{"formula": "β-Al2TiO5", "xc": "a learned potential, harmonic, on a structure that the potential relaxed and DFT didn't", "ratio of the lowest phonon gap's upper edge to its lower (1 if there is no gap) by a learned potential": 1.01, "zero-point energy by a learned potential [meV per atom]": 86.6, "vibrational entropy at 298 K by a learned potential [J/(mol K)]": 101.6, "experiment": "standard entropy 109.62 J/(mol K) (298 K)"}
{"formula": "Hf2TiN4", "sg": "Cmc21", "xc": "PET-MAD, harmonic, on a structure that the potential relaxed and DFT didn't", "ratio of the lowest phonon gap's upper edge to its lower (1 if there is no gap) by a learned potential": 1, "zero-point energy by a learned potential [meV per atom]": 70.2, "vibrational entropy at 298 K by a learned potential [J/(mol K)]": 130.9}